First-principles data

- Ca7Ta16PoO48 (Fmm2): HSEsol cell volume (288 atoms) 3689 Å³